Simulation summary

At the GGA-PBEsol level, Au5Al3 in Cmmm shows a unit cell volume of 259.2 Å³, a number of atoms in the cell of 16 and a volume per atom of 16.20 Å³. According to r²SCAN, Rb2CuF5 in Pnma has a unit cell volume of 505.9 Å³ and a number of atoms in the cell of 32. At the SevenNet-l3i5 (machine-learned potential) level, Ni5AgAu2In16 in I222 shows a unit cell volume of 978.1 Å³ and a number of formula units Z of 2. According to r²SCAN, dolomite CaMg(CO3)2 in R-3 has a unit cell volume (hexagonal axes) of 318.0 Å³ and a number of formula units Z of 3. According to LDA, D03 GaFe<sub>3</sub> has a unit cell volume (Z = 4) of 175.1 Å³. According to LDA, PtNiSi in F-43m has a unit cell volume of 166.9 Å³, a number of formula units Z of 4 and a volume per atom of 13.91 Å³. According to HSE, CsIrS2O8 in P-3, #147 has a unit cell volume of 183.8 Å³ and a number of atoms in the cell of 12. According to GGA-PBE, fluorite TiO<sub>2</sub> has a unit cell volume (Z = 4) of 112.8 Å³ and a volume per atom of 9.400 Å³. At the r2SCAN+rVV10 level, C16H18S2 in P-1 shows a unit cell volume (Z = 2) of 664.6 Å³ and a volume per atom of 9.230 Å³. At the BLYP level, monoclinic W<sub>18</sub>O<sub>49</sub> shows a unit cell volume of 925.3 Å³ and a number of formula units Z of 1. According to r²SCAN, B4C3 in R-3m has a unit cell volume (hexagonal axes, 42 atoms) of 344.4 Å³. At the r²SCAN level, α-Ti in P63/mmc shows a unit cell volume of 34.60 Å³ and a number of atoms in the cell of 2. According to r²SCAN, Cu<sub>13</sub>Se<sub>2</sub>S<sub>5</sub> in P2<sub>1</sub> has a unit cell volume of 633.2 Å³ and a number of formula units Z of 2. According to r²SCAN, AlGa<sub>3</sub>Ba<sub>2</sub> in Cm has a unit cell volume of 312.5 Å³ and a number of formula units Z of 2. At the r2SCAN+rVV10 level, CoBaO<sub>3</sub> in Cmcm shows a unit cell volume of 293.9 Å³ and a number of atoms in the cell of 20. At the r²SCAN level, CaRe2P2 in I4/mmm shows a unit cell volume (Z = 2) of 166.8 Å³.